Computed values

DFT-PBEsol run on CoAg2Al2 (Imm2, no. 44) finished: V/N = 14.6 Å³/atom
r2SCAN+rVV10 run on BaMg2BiSb (P3m1, no. 156) finished: Mg–Sb nearest-neighbor distance = 2.89 Å, Mg–Bi nearest-neighbor distance = 2.94 Å, Ba–Sb nearest-neighbor distance = 3.53 Å
r2SCAN+rVV10 run on Na2ZnGeBr6 (R3, no. 146) finished: effective mass of holes in the a–b plane = 6.6 m₀, effective mass of holes in the c direction = 3.7 m₀
r2SCAN+U run on LaCuNb2O7Cl (Pbam) finished: net magnetic moment μ = 0.08 μ_B/atom